Task: estimate the r²SCAN result for Sr3LaAl3TaO12 (space group Amm2).
Answer: unit cell volume 459.2 Å³ and number of atoms in the cell 40

Q: What does r2SCANh give for RbLiGeF6 (space group P312)?
A: The unit cell volume is 137.2 Å³ and the number of atoms in the cell is 9.

Task: estimate the PBEsol result for hcp cobalt (space group P6₃/mmc, #194).
Answer: unit-cell volume 20.63 Å³ and number of atoms in the cell 2

Task: estimate the PBEsol result for orthorhombic RuAg (space group Pmmn, #59).
Answer: unit cell volume 59.57 Å³, number of atoms in the cell 4 and volume per atom 14.89 Å³

Q: What does r2SCAN+rVV10 give for orthorhombic PtTh₂Si₃ (space group Imm2, #44)?
A: The unit-cell volume (12 atoms) is 249.1 Å³ and the volume per atom is 20.76 Å³.

Task: estimate the r2SCAN+rVV10 result for monoclinic Si₄SeS₃ (space group C2, #5).
Answer: volume of the unit cell 392.4 Å³, number of formula units Z 2 and volume per atom 24.53 Å³

Task: estimate the r²SCAN result for Sc4ZrRu5 (space group P4/mmm).
Answer: unit cell volume (Z = 1) 165.0 Å³

Task: estimate the SevenNet-l3i5 (machine-learned potential) result for tetragonal La₂Sr₃O₅Te (space group P4/mmm, #123) (remark: doubtful: it relaxed to a cell whose proportions differ from the given one's by over 8%).
Answer: unit cell volume 249.9 Å³ and number of formula units Z 1

Task: estimate the PBE result for orthorhombic TaPb₂TiO₆ (space group Pmm2, #25).
Answer: unit cell volume 131.5 Å³, number of atoms in the cell 10 and volume per atom 13.15 Å³

Task: estimate the r2SCAN+U result for MgFeGe2O6 (space group C2/c).
Answer: unit cell volume (40 atoms) 446.0 Å³ and volume per atom 11.15 Å³

Q: What does HISS give for BN (space group F-43m)?
A: The unit cell volume is 45.98 Å³, the number of atoms in the cell is 8 and the volume per atom is 5.747 Å³.

Task: estimate the r²SCAN result for orthorhombic GaLu₂Si (space group Amm2, #38).
Answer: unit-cell volume (8 atoms) 167.3 Å³

Q: What does r²SCAN give for NdCu2Ge2 (space group I4/mmm)?
A: The unit-cell volume (Z = 2) is 174.3 Å³.

Q: What does MACE-MPA-0 (machine-learned potential) give for orthorhombic Ge₂Si₁₁C (space group Imm2, #44)?
A: The unit cell volume (Z = 2) is 536.5 Å³.

Task: estimate the r²SCAN result for orthorhombic CaMgSi (calcium magnesium silicide) (space group Pnma, #62).
Answer: unit cell volume (12 atoms) 314.8 Å³

Q: What does r²SCAN give for rhombohedral Sc₅N₄ (space group R3̄m, #166)?
A: The conventional cell volume (hexagonal axes) is 348.8 Å³ and the number of atoms in the cell is 27.